Li3AlSiO5 (Pna21) by r2SCAN => highest polar longitudinal frequency 1096 cm-1
P2Te3O11 (P21/c) by r2SCAN => highest polar longitudinal frequency 1172 cm-1
Ca2V2O7 (calcium pyrovanadate) (C2/m) by r2SCAN => highest polar longitudinal frequency 993 cm-1
inverse spinel magnesium gallate (Imma) by r2SCAN => highest polar longitudinal frequency 752 cm-1
AgInP2O7 (silver indium diphosphate) (P21/c) by r2SCAN => highest polar longitudinal frequency 1254 cm-1
Mn2CrTaO6 (R3) by r2SCAN+U and HSE06 => highest polar longitudinal frequency 800 cm-1
Sc2Te3 (scandium(III) telluride) (C2/m) by r2SCAN and r2SCAN+rVV10 => highest polar longitudinal frequency 267 cm-1
NaSr4B3N6 (Im-3m) by r2SCAN => highest polar longitudinal frequency 1746 cm-1
Cu4SnP10 (R3m) by r2SCAN => highest polar longitudinal frequency 494 cm-1
YInGeS4 (P21) by r2SCAN and r2SCAN+rVV10 => highest polar longitudinal frequency 425 cm-1
barytocalcite barium calcium carbonate by r2SCAN => highest polar longitudinal frequency 1593 cm-1
ScWN3 (R3c) by r2SCAN => highest polar longitudinal frequency 866 cm-1